{"formula": "monoclinic Pt1 Se4 Sn1", "sg": "C2/m, No. 12", "case": "for T = 600 K", "xc": "r2SCAN+rVV10", "lattice thermal conductivity (κ_l) along [100] [W/m·K]": 1.3, "b-direction phonon thermal conductivity k_ph [W/m·K]": 12, "κ_L along c [W/m·K]": 10}
{"formula": "(001)-oriented monoclinic CsHSO4 surface", "case": "H-terminated, with O beneath, from the bulk band edges", "xc": "r2SCAN meta-GGA", "valence band maximum below the vacuum level [eV]": 6.96}
{"formula": "tetragonal Ba1 Ga3 Pd1", "sg": "I4mm, No. 107", "xc": "r2SCAN meta-GGA", "formation energy [eV atom⁻¹]": -0.60}
{"formula": "cubic Ag7 Au1", "sg": "Fm-3m, No. 225", "xc": "r2SCAN meta-GGA", "shear modulus G [GPa]": 29.3, "elastic modulus [GPa]": 80.6, "ν": 0.38, "mass per unit volume [g/cm³]": 11.4, "bulk modulus [GPa]": 109, "A^U": 1.5}
{"formula": "monoclinic As4 Be1 Cd1", "sg": "Pc, No. 7", "case": "carriers: holes, per-atom: 0.1", "xc": "r2SCAN meta-GGA", "r2SCAN T_c for p-type doping of 0.1 holes per atom [K]": 7.6, "r2SCAN-based critical temperature for superconductivity in anisotropic theory under p-type doping of 0.1 holes per atom [K]": 8.6, "e-ph coupling parameter for 0.1 doped holes per atom using the r²SCAN functional": 0.89, "r2SCAN logarithmically averaged phonon energy ħω_log at a doping of 0.1 holes per atom [meV]": 12.1}
{"formula": "monoclinic B2 Ca1 Mo1 O6", "sg": "C2/c, No. 15", "xc": "r2SCAN+U", "largest sphere-integrated spin magnetic moment [Bohr magnetons]": 1.15}
{"formula": "film of orthorhombic GeAsSe(001) on orthorhombic ScAlN2(010) [wurtzite (10-10)]", "xc": "r2SCAN+rVV10 with HSE06 band edges", "VBO (GeAsSe relative to ScAlN2) [eV]": 0.39, "CBO (GeAsSe relative to ScAlN2) [eV]": -1.54}
{"formula": "triclinic Cr2 Mg2 O7", "sg": "P-1, No. 2", "xc": "r2SCAN+U", "shear modulus G [GPa]": 50.2, "elastic modulus [GPa]": 127, "ν": 0.27, "mass per unit volume [g/cm³]": 3.36, "bulk modulus [GPa]": 90.2, "A^U": 0.24}
{"formula": "triclinic I6 In1 Rb2 Ti1", "sg": "P-1, No. 2", "xc": "r2SCAN+U+rVV10", "largest sphere-integrated spin magnetic moment [Bohr magnetons]": 0.99}
{"formula": "trigonal Bi8 Ca8 Cl48 K7 Tl1", "sg": "P-3, No. 147", "xc": "HSEsol", "magnetization M [μB/atom]": 0.00}
{"formula": "tetragonal Ag1 Ba1 Ga1 Ge2", "sg": "I-4m2, No. 119", "xc": "r2SCAN meta-GGA", "real part ε_1 of the complex permittivity for 633 nm light": 7.3, "ε_2 at 633 nm": 19}
{"formula": "(100)-oriented monoclinic Be2 N8 Si5 surface", "sg": "P21/m, No. 11", "xc": "r2SCAN meta-GGA", "valence band maximum below the vacuum level [eV]": 5.97}